Computed values

[r2SCAN] BaScO₅As (C2/c, No. 15): As–O nearest-neighbor distance = 1.70 Å, Sc–O nearest-neighbor distance = 1.97 Å, Ba–O nearest-neighbor distance = 2.52 Å
[r2SCAN] Cs₂Cu(SO₄)₂·6H₂O Tutton's salt: H–O nearest-neighbor distance = 0.98 Å, S–O nearest-neighbor distance = 1.47 Å, Cu–O nearest-neighbor distance = 1.96 Å, Cs–O nearest-neighbor distance = 3.09 Å